Computed values

In3Se (R-3m)
functional: r2SCAN+rVV10
unscreened plasma frequency: 5.83 eV
root mean square (RMS) electron velocity on the Fermi surface: 9.89 ×10⁵ m/s
product of resistivity and mean free path: 14.9 ×10⁻¹⁶ Ω m²
lowest plasma frequency ω$_{p}$: 5.75 eV
ω$_{p}$,max: 5.87 eV
ρ × λ (best axis): 14.3 ×10⁻¹⁶ Ω m²

EuPo (Fm-3m)
functional: r2SCAN+rVV10
imaginary part of the interband dielectric function at 0.5 eV: 6.7
imaginary part of the interband dielectric function at 0.75 eV: 4.7
imaginary part of the interband dielectric function at 1 eV: 3.9
imaginary part of the interband dielectric function at 1.25 eV: 3.8
imaginary part of the interband dielectric function at 1.5 eV: 2.8
imaginary part of the interband dielectric function at 2 eV: 1.8